Calculated properties

formula & symmetry & theory & heat of formation [eV/atom] \\
\hline
Sr$_{2}$SI$_{2}$ & R-3m & vdW-DF-cx & -2.27 \\
Ga$_{2}$InI$_{3}$ & I4/mmm & r²SCAN+rVV10 & -0.33 \\
Ta3Mn8Ga & P3m1 & r2SCAN & -0.06 \\
PtAc$_{4}$LiO$_{8}$ & Cmmm & r2SCAN & -2.97 \\
MgBiF$_{5}$ & P2$_{1}$/c & r2SCAN & -3.07 \\
LaAg(CO3)2 & Pmc21 & HSE06 & -1.89 \\
Ca$_{8}$Nb$_{7}$SbO$_{32}$ & P1 & r2SCAN & -2.76 \\
NbV2In & P4/mmm & r2SCAN & -0.10 \\